Computed values

Q: What does PBEsol give for the Ca-Rh-Sn compound CaRhSn5 (P4/mmm, No. 123)?
A: The theoretical bandgap is 0.0 eV.